First-principles data

Formula  Method  Remark  Result
PdCoO<sub>2</sub>(01-12) (R-3m)/Nb<sub>2</sub>C(011) (Pnma) stack  r2SCAN+rVV10  -  work of separation 2.67 J/m²; smallest cross-interface atomic separation 1.98 Å; contact potential difference 1.28 eV
Pt(111) (Fm-3m)/Nb<sub>3</sub>Te<sub>4</sub>(11-20) (P6<sub>3</sub>/m) stack, fit 2  r2SCAN+rVV10  -  work of separation 1.99 J/m²; smallest cross-interface atomic separation 2.50 Å; contact potential difference 1.26 eV
BaO<sub>2</sub>(001) (I4/mmm)/CuInS<sub>2</sub>(101) (I-42d) stack, fit 3  r2SCAN+rVV10  -  work of separation 0.325 J/m²; smallest cross-interface atomic separation 2.18 Å; interfacial dipole energy -1.32 eV
Au(001) on PbWO4(101) (scheelite structure)  r2SCAN+rVV10  this method failed a lab check: a work of adhesion's change between two substrates  work of separation 0.53 J/m²; metal–substrate work of adhesion W<sub>a</sub> (not exceeding 2σ_metal) 0.53 J/m²; contact angle θ 128 degrees
P21/c MoO2(10-1) on P42/mnm MgH2(100)  r2SCAN+rVV10  this method failed a lab check: work of separation  work of separation 2.23 J/m²
NdGa<sub>2</sub>(0001) (P6/mmm)/HfS<sub>2</sub>(0001) (P-3m1) stack  r2SCAN+rVV10  this method failed a lab check: work of separation  work of separation 2.06 J/m²
BiOF(001) (P4/nmm)/SrS(100) (Fm-3m) stack  r2SCAN+rVV10  -  work of separation 0.59 J/m²; smallest cross-interface atomic separation 2.49 Å; interfacial dipole energy 0.09 eV
TmAu(100) (Pm-3m)/CdS(10-10) (P6<sub>3</sub>mc) stack, fit 4  r2SCAN+rVV10  this method failed a lab check: work of separation  work of separation 1.76 J/m²
film of Au(001) on AlN(11−20)  r2SCAN+rVV10  this method failed its lab check  work of separation 1.45 J/m²; metal–substrate work of adhesion W<sub>a</sub> (not exceeding 2σ_metal) 1.45 J/m²; contact angle θ 88 degrees
SrCaSn(001) (Pnma)/InOF(100) (Fddd) stack  r2SCAN+rVV10  -  work of separation 2.33 J/m²; smallest cross-interface atomic separation 2.17 Å; interfacial dipole energy -2.96 eV
film of Ru(0001) on Mo-terminated SrMoO<sub>3</sub>(001)  r2SCAN+rVV10  -  work of separation 3.00 J/m²; metal–substrate work of adhesion W<sub>a</sub> (not exceeding 2σ_metal) 3.00 J/m²; contact angle θ 94 degrees; interface spacing 2.12 Å
SrMg<sub>2</sub>N<sub>2</sub>(0001) (P-3m1)/ZnO(10-10) (P6<sub>3</sub>mc) stack  r2SCAN+rVV10  -  work of separation 1.67 J/m²; smallest cross-interface atomic separation 2.01 Å; interfacial dipole energy -1.65 eV
film of Pb(111) on ZnO(10−10)  r2SCAN+rVV10  this method failed a lab check: a work of adhesion's change between two substrates  work of separation 0.80 J/m²; metal–substrate work of adhesion W<sub>a</sub> (not exceeding 2σ_metal) 0.80 J/m²; contact angle θ 44 degrees
Pa(101) (I4/mmm)/Sn(100) (I4<sub>1</sub>/amd) stack, fit 3  r2SCAN+rVV10  -  work of separation 2.54 J/m²; smallest cross-interface atomic separation 3.11 Å; contact potential difference -0.428 eV
P4/mbm Hf3Ge2(110) on Fm-3m Cu(110), fit 3  r2SCAN+rVV10  -  work of separation 3.70 J/m²; smallest cross-interface atomic separation 2.40 Å; contact potential difference -0.142 eV
NiSi<sub>2</sub>(110) (Fm-3m)/Ni<sub>3</sub>P(110) (I-4) stack  r2SCAN+rVV10  -  work of separation 2.51 J/m²; smallest cross-interface atomic separation 2.17 Å; contact potential difference -0.18 eV